First-principles data

## Hf4NbN5 (space group I4/mmm)
vdW-DF results
unit cell volume (Z = 2): 238.5 Å³